Formula; Symmetry; Theory; Result
TiSnSi2S8; P-42m; PBE+D3(BJ); unit-cell volume (12 atoms) 265.2 Å³
Sn2CSi; P-4m2, no. 115; PW91; volume of the unit cell (Z = 1) 88.07 Å³
ordered Hf0.5Zr0.25Ti0.25O2; C2/m, no. 12; PBEsol; "unit-cell volume 286.0 Å³; number of atoms in the cell 24; volume per atom 11.92 Å³"
ZnMgSe2; I-42d, no. 122; HSE06; "unit cell volume 396.0 Å³; number of formula units Z 4; volume per atom 24.75 Å³"
HfBaSe3; Cmcm, no. 63; r2SCAN+rVV10; "cell volume 539.2 Å³; number of formula units Z 4"
D022 Al3Nb; -; r2SCAN; "volume of the unit cell (Z = 2) 126.1 Å³; volume per atom 15.76 Å³"
MgLi2Br3Cl; Amm2, no. 38; PBEsol; "cell volume V 309.3 Å³; number of atoms in the cell 14"
AlYLi2Se2S2; C2, no. 5; PBEsol; "conventional cell volume 372.8 Å³; number of atoms in the cell 16"